1. SrGaAsO (P63mc): DFT-r2SCAN (remark: signs depend on the cell's orientation) nonlinear optical coefficient d33 -6.57 pm/V, nonlinear optical coefficient d31 -3.69 pm/V
2. Ca3Cu2O5 (Immm), O 1s core-level photoemission, reference: IrO2, in space group 136: DFT-r2SCAN electron binding energy with the valence band edge Ev taken as zero 528.58 eV, core-level binding energy shift -1.42 eV, initial-state contribution to the core-level shift -2.44 eV, final-state relaxation component of ΔBE 1.02 eV
3. ZnWO4(111) covered by CdTe(110): r2SCAN+rVV10 work of separation W_sep 0.375 J m⁻², minimum interfacial distance 2.38 Å, interface dipole potential -0.691 eV
4. selenium disulphide (P1), conduction-band electrons: HSE06 + spin-orbit coupling max. power factor/τ (Seebeck magnitude ≥ 100 μV/K, T = 300 K) 6.4 ×10¹⁰ W/(m K² s)